At the r2SCAN+rVV10 level, Na3LaNp2Se6 (C2/m) shows a distance between the nearest neptunium and selenium atoms of 2.94 angstrom, a distance between the nearest lanthanum and selenium atoms of 3.00 angstrom and a distance between the nearest sodium and selenium atoms of 3.01 angstrom.
According to DFT (r2SCAN), BaAu2AlGe (P4/nmm) has a distance between the nearest gold and aluminum atoms of 2.62 angstrom, a distance between the nearest gold and germanium atoms of 2.69 angstrom and a distance between the nearest barium and germanium atoms of 3.45 angstrom.
At the r2SCAN+rVV10 level, K2CeTbTe4 (P2/m) shows a distance between the nearest terbium and tellurium atoms of 3.11 angstrom, a distance between the nearest cerium and tellurium atoms of 3.19 angstrom and a distance between the nearest potassium and tellurium atoms of 3.46 angstrom.
At the DFT (r2SCAN) level, RhIrP6 (C2/m) shows a first-neighbor distance r(P–P) of 2.24 angstrom, a distance between the nearest iridium and phosphorus atoms of 2.35 angstrom and a distance between the nearest rhodium and phosphorus atoms of 2.35 angstrom.
According to r2SCAN+U, beta-cobalt tetraborate has a distance between the nearest boron and oxygen atoms of 1.43 angstrom and a distance between the nearest cobalt and oxygen atoms of 2.04 angstrom.
According to DFT (r2SCAN), GdAuIn (P-62m) has a distance between the nearest gold and indium atoms of 2.84 angstrom and a distance between the nearest gadolinium and gold atoms of 3.10 angstrom.
At the r2SCAN+rVV10 level, C15H18N4O2 (P-1) shows a distance between the nearest hydrogen and oxygen atoms of 0.99 angstrom, a distance between the nearest carbon and hydrogen atoms of 1.08 angstrom, a distance between the nearest carbon and nitrogen atoms of 1.32 angstrom, a distance between the nearest carbon and oxygen atoms of 1.36 angstrom and a first-neighbor distance r(C–C) of 1.37 angstrom.
At the r2SCAN+U level, Cs2RbPuO5 (Immm) shows a distance between the nearest plutonium and oxygen atoms of 1.93 angstrom, a distance between the nearest cesium and oxygen atoms of 3.03 angstrom and a distance between the nearest rubidium and oxygen atoms of 3.18 angstrom.
At the r2SCAN+U+rVV10 level, AgCu2CoF8 (P1) shows a distance between the nearest copper and fluorine atoms of 1.87 angstrom, a distance between the nearest cobalt and fluorine atoms of 2.02 angstrom and a distance between the nearest silver and fluorine atoms of 2.10 angstrom.
According to DFT (r2SCAN), MnFePtGa (Imm2) has a distance between the nearest iron and gallium atoms of 2.63 angstrom, a distance between the nearest manganese and iron atoms of 2.64 angstrom and a distance between the nearest platinum and gallium atoms of 2.64 angstrom.
At the DFT (r2SCAN) level, Li2La2Ge3 (Cmcm) shows a first-neighbor distance r(Ge–Ge) of 2.50 angstrom, a distance between the nearest lithium and germanium atoms of 2.63 angstrom, a distance between the nearest lithium and lanthanum atoms of 3.15 angstrom and a distance between the nearest lanthanum and germanium atoms of 3.19 angstrom.
At the DFT (r2SCAN) level, Fe6NiPt (Cmmm) shows a distance between the nearest iron and nickel atoms of 2.47 angstrom, a first-neighbor distance r(Fe–Fe) of 2.48 angstrom and a distance between the nearest iron and platinum atoms of 2.53 angstrom.
According to DFT (r2SCAN), Hf2Cr2Si2C (C2/m) has a distance between the nearest chromium and carbon atoms of 1.87 angstrom, a distance between the nearest chromium and silicon atoms of 2.33 angstrom and a distance between the nearest hafnium and carbon atoms of 2.40 angstrom.
At the DFT (r2SCAN) level, K2Sc2NpO6 (C2/m) shows a distance between the nearest scandium and oxygen atoms of 2.12 angstrom, a distance between the nearest neptunium and oxygen atoms of 2.22 angstrom and a distance between the nearest potassium and oxygen atoms of 2.71 angstrom.
According to DFT (r2SCAN), SrPdCuGa2 (P4/nmm) has a distance between the nearest copper and gallium atoms of 2.52 angstrom, a distance between the nearest palladium and gallium atoms of 2.54 angstrom and a distance between the nearest strontium and copper atoms of 3.24 angstrom.
According to r2SCAN+U, Ra2CeUO6 (Fm-3m) has a distance between the nearest uranium and oxygen atoms of 2.15 angstrom, a distance between the nearest cerium and oxygen atoms of 2.35 angstrom and a distance between the nearest radium and oxygen atoms of 3.18 angstrom.